Calculated properties

Crystal & Symmetry & System & Theory & Remark & Result \\
\hline
triclinic Cu$_3$MoO$_6$ & P-1, no. 2 & - & r2SCAN & - & theoretical density 5.44 g/cc; decomposition energy ΔE$_d$ (compound minus competing phases) 30 meV/atom; cohesive energy of the solid 4.70 eV per atom; D(E$_F$) 0.00 per eV per atom \\
orthorhombic ZnAu$_2$BrCl$_3$ & Ima2, no. 46 & - & TASK & - & calculated TASK lowest direct band gap minus fundamental band gap 0.22 eV \\
TlFeO2 & R-3c & transition: Néel & r2SCAN+U fit to orders, Monte Carlo & - & Néel temperature T$_N$ from a fit to the energies of magnetic orderings 751 K \\
orthorhombic NaLi$_3$Ag$_2$S$_3$ & Ama2, no. 40 & - & PBE & - & theoretical density 3.37 g/cc; cohesive energy of the solid 3.13 eV per atom \\
orthorhombic CsPbZrF$_7$ & Cmcm, no. 63 & - & r2SCAN & - & magnetic moment per atom 0.00 μB per atom \\
0.7 µm GaP film with a doping density of 1 × 10^15 cm^-3 & - & - & VASP (PBE) & an upper limit & log10 tunnel current at BV -20 A/cm² \\
SrAlSiH & P3m1 & - & PBE+D3 & - & calculated smallest valence-to-conduction band gap at the same k-point 1.401 eV \\
D022 TaAl$_3$ & - & - & PET-OMAD-S (machine-learned potential) & - & incompressibility 123 GPa \\
tetragonal ZnMnSe$_2$ & P-4m2, no. 115 & start: HSE06 & spin-polarised G₀W₀@HSE06 & - & energy of the lowest unoccupied d state relative to the CBM (G0W0 on HSE06) 0.56 eV \\
orthorhombic SrSnO$_3$ & Pnma, no. 62 & - & PBE & - & magnetic moment per atom 0.00 μB per atom \\
Ba2PI & R-3m & - & PET-OMAD-S (machine-learned potential) & - & elastic constant C$_{44}$ 15.98 GPa; ν$_H$ 0.267; longitudinal acoustic velocity (polycrystalline average) 3.056 km s⁻¹; polycrystalline transverse sound velocity 1.722 km s⁻¹; Debye temperature from elastic constants 168.2 K \\
cubic PtCd$_3$Zn & P2$_1$3, no. 198 & - & r2SCAN+rVV10 & - & upper edge of the occupied d band -2.06 eV \\
Zr2SiN & P63/mmc & - & PBEsol & - & theoretical density 6.17 g/cc; D(E$_F$) 0.39 per eV per atom \\
orthorhombic LiMnSi$_2$O$_6$ & Cmc2$_1$, no. 36 & - & r2SCAN+U+rVV10 & - & ΔH$_f$ -2.69 eV per atom \\
monoclinic La$_2$AgSeBr$_5$ & Pm, no. 6 & - & r2SCAN & - & V/N 28.3 Å^3/atom \\
Ag5Fe3Al2S10 & Pm & - & r2SCAN & - & maximum on-site magnetic moment 3.45 μ_B; magnetic polarization J 0.00 T; magnetic energy difference ΔE = E$_{other}$ − E$_{FM}$ (lowest-energy other order) -380 meV per magnetic atom \\